When RuIrTiGe [I-4m2] is calculated with r2SCAN, the density is 12.14 g/cm³, the mean distance to the nearest neighbour is 2.654 Å, the lattice constant a is 4.088 Å, the lattice constant c is 6.774 Å and the mean distance from the Ru site to its 12 nearest neighbours is 2.733 Å.
When inverse spinel Fe2CoO4 [Imma] is calculated with PBE+U, the formation energy is -1.56 eV/atom. Experimentally, Fe2CoO4 (cubic, Fd-3m) has a formation enthalpy of -1088.7 kJ/mol (298 K).
We ran r2SCAN+U on CaZnNiF6 [P42nm] and found that its quadrupole coupling size (Zn) is 4.92 MHz, its highest NQR line (Zn) is 1.47 MHz, its field gradient Vzz (Ni) is -0.76 ×10²¹ V/m², its field gradient's asymmetry (Ni) is 0.43, its quadrupole coupling size (Ni) is 2.97 MHz and its highest NQR line (Ni) is 1.53 MHz.
We ran r2SCAN on Zn3Pd2Y2 [C2/m] and found that its states at the Fermi level per eV per atom of its element (Y 4d) is 0.86, its states at the Fermi level per eV per atom of its element (Pd 4d) is 0.13 and its states at the Fermi level per eV per atom of its element (Zn 3d) is 0.009.
We ran r2SCAN+rVV10 on NpPb2Tl3Te6 [C2/m] and found that its electrons per atom (filled shells, Tl 6s) is 1.9, its band centre from the Fermi level (filled shells, Tl 6s) is -4.62 eV, its electrons per atom (filled shells, Tl 6p) is 1.2, its electrons per atom (filled shells, Pb 6s) is 1.9, its band centre from the Fermi level (filled shells, Pb 6s) is -7.25 eV and its electrons per atom (filled shells, Pb 6p) is 1.8.
We ran r2SCAN, of the electrons alone, at long wavelengths on GaCsS2-mC16 [C2/c] and found that its birefringence is 0.227 and its refractive index is 1.879.
We ran an optimally tuned hybrid with spin-orbit coupling on NaGe2N3 [Cmc21] and found that its calculated band gap is 4.58 eV.
When Pd2PtCd [Cmmm] is calculated with r2SCAN, the electrons per atom (filled shells, Pd 4d) is 9.4, the band centre from the Fermi level (filled shells, Pd 4d) is -2.56 eV, the electrons per atom (filled shells, Pt 5d) is 9.1, the band centre from the Fermi level (filled shells, Pt 5d) is -2.81 eV, the electrons per atom (filled shells, Cd 4d) is 10 and the band centre from the Fermi level (filled shells, Cd 4d) is -8.94 eV.
We ran r2SCAN on AuLiF4 [C2/c] and found that its elastic constant (C11) is 77.4 GPa, its elastic constant (C12) is 21.7 GPa, its elastic constant (C13) is 27.5 GPa, its elastic constant (C22) is 28.7 GPa, its elastic constant (C23) is 27.0 GPa and its elastic constant (C33) is 69.3 GPa.
When V3GaCoSe8 [R3m] (at T = 600 K) is calculated with r2SCAN, the lattice thermal conductivity is 2.7 W/(m K), the isotopically pure lattice thermal conductivity is 2.7 W/(m K), the lattice thermal conductivity in 100 nm grains is 1.8 W/(m K), the lattice thermal diffusivity is 1.4 mm²/s, the isochoric heat capacity is 1.98 MJ/(m³ K) and the heat capacity weighted anharmonic linewidth percent of frequency is 2.7.
We ran r2SCAN+U on PtNiBiO6 [P42nm] and found that its bulk over shear modulus is 2.73, its longitudinal sound speed is 5.49 km/s, its transverse sound speed is 2.72 km/s, its mean sound speed is 3.06 km/s, its Debye temperature is 401 K and its minimum lattice thermal conductivity is 1.2 W/(m K).
We ran r2SCAN on Sn7Ni2Pr3 [Cmmm] and found that its formation energy is -0.61 eV/atom.
When Ga2Ti5Si2 [Cmce] is calculated with r2SCAN, the calculated band gap is 0.00 eV.
We ran r2SCAN on TiRhMnS4 [Cm] and found that its elastic constant (C11) is 119 GPa, its elastic constant (C12) is 45.4 GPa, its elastic constant (C13) is 48.6 GPa, its elastic constant (C22) is 157 GPa, its elastic constant (C23) is 53.3 GPa and its elastic constant (C33) is 145 GPa.
We ran PBE0 on the yttrium-magnesium pair (YHf–MgHf) in monoclinic HfO2 [P21/c] (remark: the host may rearrange around Mg_Hf–Y_Hf(+1); the host may rearrange around Mg_Hf(+1)) and found that its binding energy (positive if they attract) (Mg_Hf(+1) + Y_Hf(0) → Mg_Hf–Y_Hf(+1)) is 0.89 eV.
We ran r2SCAN on AlB2-type ZrB2 [P6/mmm] and found that its formation energy is -1.06 eV/atom. As measured, it has a formation enthalpy of -76 kcal/mol.
We ran r2SCAN on the (100) surface of Bi7Ta3O18 [C2/m] and found that its surface energy is 0.75 J/m2.
When C2F4 [P21/c] is calculated with DSH, the calculated band gap is 9.92 eV.
We ran HSE06+BSE on AlCs2F5 [P4/mmm] and found that its binding energy of the lowest direct exciton is 1.471 eV and its refractive index at 589 nm with excitons is 1.517.
When Al3GaAs3Sb [Cm] (-1.5% equibiaxial strain in (100)) is calculated with PBEsol, the calculated band gap is 0.70 eV.
We ran r2SCAN on Y on Zr's site next to interstitial H in HfZrO4 [Pc] (an ordered alloy) and found that its binding energy (positive if they attract) (Y_Zr(0) + H_i(+1) → Y_Zr–H_i(+1)) is 0.08 eV, its binding energy (positive if they attract) (Y_Zr(-1) + H_i(+1) → Y_Zr–H_i(0)) is 0.20 eV and its binding energy (positive if they attract) (Y_Zr(-1) + H_i(-1) → Y_Zr–H_i(-2)) is 0.17 eV.
We ran optB88-vdW on WGe2 [I4/mmm] and found that its lowest optical phonon at the zone centre (negative if imaginary) is 153.5 cm⁻¹.
When SrBaSe2O6 [R-3] (+1.5% [1-100] uniaxial strain) is calculated with HSE06, the calculated band gap is 5.65 eV.
We ran r2SCAN on Cu2YCa [Amm2] and found that its formation energy is -0.14 eV/atom.